{"compound": "LaCoInO5", "space_group": "#55", "method": "r2SCAN+U", "cell volume [Å³]": 408.3, "number of atoms in the cell": 32, "volume per atom [Å³]": 12.76}
{"compound": "CuYSn", "space_group": "#186", "method": "r²SCAN", "cell volume (6 atoms) [Å³]": 129.1}